First-principles data

- TiAlSb2 (P-4m2, #115): WC conventional cell volume 119.3 Å³, number of atoms in the cell 4
- Zr7Cr (Cmmm): GGA-PBEsol volume of the unit cell 331.5 Å³, number of atoms in the cell 16
- CuGaTe2 (C222, #21): r²SCAN unit cell volume 655.7 Å³, number of formula units Z 6
- HgZnO2 (R-3m, #166): r2SCAN+D3(BJ) cell volume V (hexagonal axes) 159.3 Å³, number of formula units Z 3
- SrCaZnN2 (I4mm, #107): r²SCAN unit-cell volume 175.7 Å³, number of atoms in the cell 10, volume per atom 17.57 Å³
- Cs2KTiF6 (Fm-3m, #225): r2SCAN-L cell volume 747.4 Å³, number of formula units Z 4
- LaScSb (I4/mmm): GGA-PBEsol unit-cell volume 331.8 Å³, number of atoms in the cell 12
- CaAg2 (Fd-3m, #227): r²SCAN volume of the conventional unit cell 530.9 Å³, number of atoms in the cell 24
- VTaCSi (R3m, #160): DFT-LDA conventional cell volume (hexagonal axes) 149.2 Å³, number of atoms in the cell 12
- Y5As4Te (Immm, #71): GGA-PBEsol cell volume V (Z = 2) 492.8 Å³
- As2Se3 (C2/m, #12): MACE-MPA-0+D3(BJ) (machine-learned potential) unit cell volume (Z = 4) 485.5 Å³
- normal spinel MgAl2O4: PET-OMAD-S (machine-learned potential) unit cell volume 533.7 Å³, number of atoms in the cell 56, volume per atom 9.530 Å³
- MgFe3Ru3P4 (P-6m2, #187): r²SCAN cell volume (11 atoms) 143.3 Å³, volume per atom 13.03 Å³
- ScSeO (Cmce, #64): DFT-LDA unit-cell volume 353.4 Å³, number of atoms in the cell 24, volume per atom 14.73 Å³
- C3H4I2O2 (P2_1/c, #14): HSE06+D3 unit cell volume (44 atoms) 746.0 Å³
- MgZn3Hg2Te6 (C2): GGA-PBEsol unit-cell volume 741.4 Å³, number of atoms in the cell 24